Calculated properties

InRuO4 (P2/c, #13) by DFT-r2SCAN => magnetic moment per formula unit 0.00 μB
LuMnPO (Pmc21, #26) by DFT-r2SCAN => magnetic moment per formula unit 0.00 μB
Ag2ZnGeTe4 (I-4, #82) by DFT-r2SCAN => magnetic moment per formula unit 0.00 μB
Ca5Ge2N6 (C2/c, #15) by DFT-HSE06 => magnetic moment per formula unit 0.00 μB
Cs4NaLiCo2F12 (R3m, #160) by DFT-PBEsol (remark: another spin order may be lower) => magnetic moment per formula unit 8.0 μB
RuTaO4 (Cmmm, #65) by DFT-r2SCAN (remark: the magnetic order is undecided) => magnetic moment per formula unit 0.00 μB
Tl5Se4 (P-3m1, #164) by DFT-r2SCAN => magnetic moment per formula unit 0.00 μB
Fe2Ni2Ir5 (C2/m, #12) by DFT-r2SCAN => magnetic moment per formula unit 0.00 μB
wolframite-type NiMoO4 (P2/c) by optB88-vdW (remark: other calculations of this phase find no net moment) => magnetic moment per formula unit 2.00 μB
CsRbRhCl4Br2 (I-4m2) by HSEsol (remark: another spin order may be lower) => magnetic moment per formula unit 1.00 μB
Mg3ZnO4 (P63/mmc, #194) by DFT-HSE06 => magnetic moment per formula unit 0.00 μB
LuW (Pm-3m, #221) by DFT-r2SCAN => magnetic moment per formula unit 0.00 μB
AuGaZrO4 (P2/c, #13) by DFT-r2SCAN => magnetic moment per formula unit 0.00 μB
Mg2ZnIn2GaAs3Se3 (Pmm2) by DFT-r2SCAN => magnetic moment per formula unit 0.00 μB
WI4F2 (I4/m, #87) by r2SCAN+rVV10 => magnetic moment per formula unit 0.00 μB
K3NaSn (I-43m, #217) by DFT-r2SCAN => magnetic moment per formula unit 0.00 μB
CsGdCdSe3 (Cmcm, #63) by AM05 (remark: in its own antiferromagnetic order) => magnetic moment per formula unit 0.00 μB
Ba3Gd2P4S16 (Pbcn) by vdW-DF3-opt2 (remark: in its own antiferromagnetic order) => magnetic moment per formula unit 0.00 μB
Nd2FeO5 (C2, #5) by r2SCAN+U (remark: 4f moments left out) => magnetic moment per formula unit 0.00 μB
Ga4SiSe2 (R3m, #160) by DFT-PBE => magnetic moment per formula unit 0.00 μB
GdBiTe3 (R3m) by DFT-r2SCAN => magnetic moment per formula unit 0.00 μB
Be3Sn2P4Se (Cmc21, #36) by DFT-r2SCAN => magnetic moment per formula unit 0.00 μB
Tl2CaSe2 (Ibam, #72) by r2SCAN+rVV10 => magnetic moment per formula unit 0.00 μB
GaAl(BO3)2 (R32, #155) by DFT-HSE06 => magnetic moment per formula unit 0.00 μB